Calculated properties

Formula, Symmetry, Method, Result
VGe₂, #180, MS-PBEl, cell volume V 129.6 Å³; number of formula units Z 3
Al₂IrRh, #225, PET-OMat-S (machine-learned potential), cell volume 217.9 Å³; number of formula units Z 4; volume per atom 13.62 Å³